- Zr2MoAg (space group P4/mmm): DFT-r2SCAN cell volume V (4 atoms) 77.83 Å³